Simulation summary

With r²SCAN+rVV10, we obtain for Au2Ba5N2 in C2/m an interband ε2 (3 eV) of 6.0 and an interband ε2 (5 eV) of 4.4.